DFT results

PBEsol+DMFT predicts that AlGaNbTi [No. 47] ((100) in-plane biaxial strain of -2%) has a γel of 5.928 mJ/(mol K²).
PBEsol+DMFT gives RuCrTa₂ [No. 225] a γel of 3.416 mJ/(mol K²).
r2SCAN gives MnTa₃B₇ [No. 63] an energy above the ground-state hull of 56 meV/atom, a cohesive energy Ec of 7.05 eV per atom, an electronic DOS g(EF) of 0.28 per eV per atom, a γ_band of 7.2 mJ/(mol K²), a theoretical density of 11.32 g/cm^3 and a formation energy per atom including spin-orbit coupling of -0.638 eV per atom.
PBEsol+DMFT gives a thin (100)-oriented layer of CoIr₃ (t ≈ 8 Å, outermost Co atoms replaced with Rh) a γel of 23.476 mJ/(mol K²).
PBEsol+DMFT predicts that MoWNb [No. 156] (P = 16 GPa) has a γel of 3.786 mJ/(mol K²).
r2SCAN predicts that CuMnNb₆ [No. 139] has an energy above the ground-state hull of 110 meV/atom, a cohesive energy Ec of 5.63 eV per atom, an electronic DOS g(EF) of 1.08 per eV per atom, a γ_band of 20.32 mJ/(mol K²) and a theoretical density of 8.34 g/cm^3.
r2SCAN, harmonic predicts that Hg₂PbO₄ [No. 55] has a high-to-low edge ratio of the lowest-lying vibrational band gap at the r2SCAN level (1 if no gap opens) of 1, a zero-point energy (r2SCAN) of 44.1 meV/atom and a r2SCAN vibrational entropy at 298 K of 218.4 J/(mol K).
r2SCAN gives ScY₂N₃ [No. 164] a vibrational contribution to the entropy at 50 K of 4.2 J/(mol K), a vibrational contribution to the entropy at 100 K of 23.4 J/(mol K), a vibrational contribution to the entropy at 200 K of 73.8 J/(mol K), a vibrational contribution to the entropy at 298 K of 118.2 J/(mol K), a vibrational contribution to the entropy at 600 K of 211.2 J/(mol K) and a vibrational contribution to the entropy at 1000 K of 285.0 J/(mol K).
r2SCAN predicts that RhGe₄P₄ [No. 1] has an energy above the ground-state hull of 81 meV/atom, a cohesive energy Ec of 4.05 eV per atom, an electronic DOS g(EF) of 0.35 per eV per atom, a γ_band of 7.38 mJ/(mol K²) and a theoretical density of 5.14 g/cm^3.
r2SCAN predicts that ZnAg₉Mg₂ [No. 123] has an energy above the ground-state hull of 8 meV/atom, a cohesive energy Ec of 2.65 eV per atom, an electronic DOS g(EF) of 0.29 per eV per atom, a γ_band of 8.0 mJ/(mol K²) and a theoretical density of 8.75 g/cm^3.
PBEsol+DMFT predicts that V3InN [Pm-3m] has a γel of 29.950 mJ/(mol K²).
r2SCAN predicts that Ni3Si [Pm-3m] has an energy above the ground-state hull of 0.0 meV/atom, a cohesive energy Ec of 5.09 eV per atom, an electronic DOS g(EF) of 0.51 per eV per atom, a γ_band of 4.80 mJ/(mol K²) and a theoretical density of 8.15 g/cm^3. When Ni3Si (Pm-3m) is measured, the density is 7.87 g/cm³.
r2SCAN+rVV10 gives NaCl-type lanthanum antimonide (LaSb) a molar heat capacity at constant volume at 50 K of 25.2 J/(mol K), a molar heat capacity at constant volume at 100 K of 41.2 J/(mol K), a molar heat capacity at constant volume at 200 K of 47.4 J/(mol K), a molar heat capacity at constant volume at 298 K of 48.8 J/(mol K), a molar heat capacity at constant volume at 600 K of 49.6 J/(mol K) and a molar heat capacity at constant volume at 1000 K of 49.8 J/(mol K).
PET-OMAD-S (machine-learned potential) predicts that SnMg₂S₃ [No. 164] has a 298.15 K entropy of 187.86 J/(mol K).
r2SCAN predicts that PtPd₂Ni₆ [No. 136] has an energy above the ground-state hull of 45 meV/atom, a cohesive energy Ec of 4.65 eV per atom, an electronic DOS g(EF) of 0.86 per eV per atom, a γ_band of 18.36 mJ/(mol K²), a theoretical density of 11.46 g/cm^3 and a formation energy per atom including spin-orbit coupling of 0.001 eV per atom.
r2SCAN gives SrMnN2 [P21/c] a molar heat capacity at constant volume at 50 K of 17.6 J/(mol K), a molar heat capacity at constant volume at 100 K of 39.2 J/(mol K), a molar heat capacity at constant volume at 200 K of 65.6 J/(mol K), a molar heat capacity at constant volume at 298 K of 79.6 J/(mol K), a molar heat capacity at constant volume at 600 K of 93.6 J/(mol K) and a molar heat capacity at constant volume at 1000 K of 97.2 J/(mol K).
PBEsol+DMFT predicts that L12 Co₃Ti (under uniaxial strain of +1.5% in the [111] direction) has a γel of 23.656 mJ/(mol K²).
r2SCAN gives Ga₂PdRh₄Sc [No. 123] an energy above the ground-state hull of 80 meV/atom, a cohesive energy Ec of 5.11 eV per atom, an electronic DOS g(EF) of 0.75 per eV per atom, a γ_band of 14.08 mJ/(mol K²) and a theoretical density of 10.09 g/cm^3.
r2SCAN, harmonic, at constant volume predicts that GaZnGeN₃ [No. 4] has a harmonic heat capacity CV at 298 K (r2SCAN) of 105.6 J/(mol K).
r2SCAN predicts that Ga₃Pt₄MnY₂ [No. 115] has an energy above the ground-state hull of 42 meV/atom, a cohesive energy Ec of 5.27 eV per atom, an electronic DOS g(EF) of 0.49 per eV per atom, a γ_band of 11.6 mJ/(mol K²), a theoretical density of 11.09 g/cm^3 and a formation energy per atom including spin-orbit coupling of -0.989 eV per atom.
r2SCAN predicts that hexagonal Laves phase Cr₂Ta has an energy above the ground-state hull of 72 meV/atom, a cohesive energy Ec of 4.91 eV per atom, an electronic DOS g(EF) of 0.76 per eV per atom, a γ_band of 5.40 mJ/(mol K²), a theoretical density of 11.53 g/cm^3 and a formation energy per atom including spin-orbit coupling of 0.064 eV per atom. Experiment gives it a density of 11.2 g/cm³ (C14). Experiment gives Cr2Ta (cubic, Fd-3m) a formation enthalpy of -27 kJ/mol (298 K).
r2SCAN, harmonic, at constant volume predicts that Ti₂SrBa₂O₇ [No. 42] has a harmonic heat capacity CV at 298 K (r2SCAN) of 246 J/(mol K).
r2SCAN predicts that Ca7Ag3N2 [Cmmm] has an energy above the ground-state hull of 42 meV/atom, a cohesive energy Ec of 3.29 eV per atom, an electronic DOS g(EF) of 0.57 per eV per atom, a γ_band of 16.2 mJ/(mol K²) and a theoretical density of 3.72 g/cm^3.
r2SCAN predicts that GaCuRhCa₂ [No. 44] has an energy above the ground-state hull of 7 meV/atom, a cohesive energy Ec of 3.76 eV per atom, an electronic DOS g(EF) of 0.46 per eV per atom, a γ_band of 5.45 mJ/(mol K²) and a theoretical density of 5.12 g/cm^3.